With r2SCAN+rVV10 and r2SCAN, we obtain for Sb3AsS6 (space group Pmc21) a stiffness matrix element C44 of 14.8 GPa, a stiffness matrix element C55 of 10.1 GPa and a stiffness matrix element C66 of 31.1 GPa. Calculations on triclinic C₇H₈N₆O₂S (space group P1̄) with r2SCAN+rVV10 yield a stiffness matrix element C45 of -2.2 GPa, a stiffness matrix element C46 of -3.6 GPa and a stiffness matrix element C56 of -2.7 GPa. Calculations on CsDy2Ag3Te5 (space group Cmcm) with r2SCAN+rVV10 yield a stiffness matrix element C11 of 73.5 GPa, a stiffness matrix element C12 of 34.8 GPa, a stiffness matrix element C13 of 17.3 GPa, a stiffness matrix element C22 of 57.9 GPa, a stiffness matrix element C23 of 20.9 GPa and a stiffness matrix element C33 of 73.7 GPa. With r2SCAN+rVV10, we obtain for triclinic C₁₂H₂₄Cl₂CuMn₂N₄O₈ (space group P1̄) a stiffness matrix element C24 of -1.5 GPa, a stiffness matrix element C25 of -2.2 GPa, a stiffness matrix element C26 of -2.5 GPa, a stiffness matrix element C34 of 2.3 GPa, a stiffness matrix element C35 of -4.0 GPa and a stiffness matrix element C36 of -1.5 GPa. With r2SCAN+rVV10, we obtain for CsBa2SnS4Cl (space group I4/mcm) a stiffness matrix element C11 of 53.9 GPa, a stiffness matrix element C12 of 18.5 GPa, a stiffness matrix element C13 of 25.4 GPa, a stiffness matrix element C33 of 78.7 GPa, a stiffness matrix element C44 of 26.5 GPa and a stiffness matrix element C66 of 19.4 GPa. With r2SCAN, we obtain for hexagonal ScRuSi (space group P6̄2m) a stiffness matrix element C11 of 323 GPa, a stiffness matrix element C12 of 109 GPa, a stiffness matrix element C13 of 109 GPa, a stiffness matrix element C33 of 240 GPa and a stiffness matrix element C44 of 131 GPa. With r2SCAN, we obtain for Sr3Si5 (space group Cmcm) a stiffness matrix element C11 of 89.5 GPa, a stiffness matrix element C12 of 26.0 GPa, a stiffness matrix element C13 of 23.5 GPa, a stiffness matrix element C22 of 80.4 GPa, a stiffness matrix element C23 of 23.4 GPa and a stiffness matrix element C33 of 110 GPa. With r2SCAN, we obtain for tetragonal LaMoAsO (space group P4/nmm) a stiffness matrix element C11 of 168 GPa, a stiffness matrix element C12 of 126 GPa, a stiffness matrix element C13 of 65.9 GPa, a stiffness matrix element C33 of 141 GPa, a stiffness matrix element C44 of 47.0 GPa and a stiffness matrix element C66 of 71.4 GPa. With r2SCAN+rVV10, we obtain for orthorhombic Yb(OH)₂Cl (space group Pnma) a stiffness matrix element C11 of 97.3 GPa, a stiffness matrix element C12 of 42.7 GPa, a stiffness matrix element C13 of 20.2 GPa, a stiffness matrix element C22 of 162 GPa, a stiffness matrix element C23 of 56.9 GPa and a stiffness matrix element C33 of 110 GPa. Calculations on monoclinic Mg₂MnIn₃S₈ (space group C2/m) with r2SCAN yield a stiffness matrix element C46 of 11.8 GPa. Calculations on YHfRu2 (space group P4/mmm) with r2SCAN yield a stiffness matrix element C11 of 307 GPa, a stiffness matrix element C12 of 88.5 GPa, a stiffness matrix element C13 of 87.4 GPa, a stiffness matrix element C33 of 286 GPa, a stiffness matrix element C44 of 60.0 GPa and a stiffness matrix element C66 of 59.4 GPa. Calculations on ScHf2B6 (space group P6/mmm) with r2SCAN yield a stiffness matrix element C11 of 595 GPa, a stiffness matrix element C12 of 53.0 GPa, a stiffness matrix element C13 of 99.4 GPa, a stiffness matrix element C33 of 447 GPa and a stiffness matrix element C44 of 249 GPa. Calculations on monoclinic Pr₂Fe₂Si₂C (space group C2/m) with r2SCAN yield a stiffness matrix element C46 of 6.5 GPa. With r2SCAN+rVV10, we obtain for Ga2TeSe2 (space group I41md) a stiffness matrix element C11 of 63.5 GPa, a stiffness matrix element C12 of 14.1 GPa, a stiffness matrix element C13 of 12.9 GPa, a stiffness matrix element C33 of 48.4 GPa, a stiffness matrix element C44 of 21.6 GPa and a stiffness matrix element C66 of 13.4 GPa. Calculations on monoclinic Eu₃Ga₂ (space group C2/c) with r2SCAN yield a stiffness matrix element C44 of 17.3 GPa, a stiffness matrix element C55 of 23.8 GPa, a stiffness matrix element C66 of 19.2 GPa, a stiffness matrix element C15 of -15.9 GPa, a stiffness matrix element C25 of 11.6 GPa and a stiffness matrix element C35 of 0.9 GPa. With r2SCAN, we obtain for orthorhombic Cu₂MnSe₄ (space group Imma) a stiffness matrix element C44 of 26.5 GPa, a stiffness matrix element C55 of 27.4 GPa and a stiffness matrix element C66 of 18.3 GPa.